Simulation summary

Within r²SCAN, the (112) surface of C2KN5O2 in P-1 is found to have a surface formation energy of 0.1 J m⁻².
Within r²SCAN+U, Fe3O8Sr2Y in P4/mmm is found to have a Fe–O nearest-neighbor distance of 1.84 Å, an Y–O nearest-neighbor distance of 2.38 Å and a Sr–O nearest-neighbor distance of 2.63 Å.
CoFe5GeMn in P2/m (+2% biaxial strain in the (100) plane) was studied in r²SCAN, where its mean atomic volume equals 12 Å³ per atom.
Ba2O5Te in C2/c was studied in r²SCAN (remark: elastically unstable), where its second-order elastic constant C11 equals 148 GPa, its second-order elastic constant C12 equals 72.8 GPa, its second-order elastic constant C13 equals 66.9 GPa, its second-order elastic constant C22 equals 134 GPa, its second-order elastic constant C23 equals 46.1 GPa and its second-order elastic constant C33 equals 181 GPa.